Computed values

MgHf12In3 (space group P4/mmm) / r2SCAN / unscreened intraband plasma energy: 2.72 eV / unscreened plasma energy (minimum over polarisation directions): 2.66 eV / position of the lowest plasmon resonance: 14.36 eV / −ε′/ε″ (633 nm): 0.22 / solar absorptance of an opaque sample: 38 % / visible light transmittance of a 10 nm film: 22 %
Au2MgSr (space group R-3m, No. 166) / r2SCAN / unscreened intraband plasma energy: 5.59 eV / unscreened plasma energy (minimum over polarisation directions): 3.91 eV / position of the lowest plasmon resonance: 7.50 eV / −ε′/ε″ (633 nm): 0.96 / solar absorptance of an opaque sample: 34 % / visible light transmittance of a 10 nm film: 42 %